First-principles data

When a neutral Ti vacancy in TiAu2 (I4/mmm) (Ti-rich) is calculated with r2SCAN, the defect formation energy is 2.11 eV.
When a neutral Fr vacancy (12-fold site) in Fr3IrF6 (Fm-3m) (40-atom cell, from the pure elements) is calculated with PBEsol, the defect formation energy is 2.16 eV.
When Va_Ca^0 in CaMg2As2 (P-3m1) (under calcium-rich conditions) is calculated with r2SCAN, the defect formation energy is 4.96 eV.
We ran r2SCAN on Va_Li^0 in LiPmSmZn (P4mm) (under lithium-rich conditions) and found that its defect formation energy is 0.76 eV.
When Va_Zr^0 (12-fold site) in Zr4O (Pm-3m) (in the oxygen-rich limit, using a cell of 40 atoms) is calculated with AM05 (remark: doubtful: it includes the strain energy of another functional's geometry), the defect formation energy is 1.60 eV.
When P_Al^0 (site 5 of 5) in InAl5N5P (P3m1) (48-atom simulation cell, with respect to the elemental phases) is calculated with PBEsol, the defect formation energy is 4.52 eV.
We ran r2SCAN on Va_Co^0 in Y2CoAl4Ge2 (I4/mmm) (under cobalt-rich conditions) and found that its defect formation energy is 3.11 eV.
We ran r2SCAN on Pd_Au^0 (site 2 of 3) in PdAu3 (Pmm2) (in the gold-rich limit, using a cell of 32 atoms) and found that its defect formation energy is 0.18 eV.
We ran PET-OMAD-S (machine-learned potential) on a neutral Ca vacancy (site 3 of 3) in Ca5In (P4/mmm) (24-atom cell, Ca-rich) and found that its defect formation energy is 0.95 eV.
We ran PBEsol on Va_Ag^0 (site 1 of 2) in Ag3Sn (I4/mmm) (in the silver-rich limit, using a cell of 32 atoms) and found that its defect formation energy is 0.37 eV.
We ran PBEsol on Va_Sc^0 in Sc2Co3Pt (R-3m) (24-atom simulation cell, with respect to the elemental phases) and found that its defect formation energy is 3.07 eV.
We ran SevenNet-l3i5 (machine-learned potential) on a neutral Ac-on-Cs antisite in CsAcS2 (R3m) (28-atom cell, from the pure elements) and found that its defect formation energy is -0.67 eV.
When Va_Cd^0 (site 5 of 8) in ordered CdS0.375Se0.625 (P3m1) (48-atom simulation cell, with respect to the elemental phases) is calculated with r2SCAN, the defect formation energy is 3.97 eV.
When Va_Cu^0 in K2CuVSe4 (Fddd) (under copper-rich conditions) is calculated with r2SCAN, the defect formation energy is 1.56 eV.
When a neutral Ca vacancy in Ca8Sn2Te9 (R-3m) (Ca-rich) is calculated with r2SCAN, the defect formation energy is 4.52 eV.
We ran HSE06 on a neutral P vacancy (site 1 of 2) in In2PSb (P-3m1) (36-atom cell, from the pure elements) (remark: doubtful: it includes the strain energy of another functional's geometry) and found that its defect formation energy is 0.73 eV.